Computed values

Calculations on the yttrium iridium copper germanide Y₂Ir₃CuGe₄ (space group No. 115) with r²SCAN yield a volume of 17.7 Å³/atom.

Calculations on the yttrium niobium silicide Y₂Nb₃Si₄ (space group No. 92) with r²SCAN yield a volume of 18.0 Å³/atom.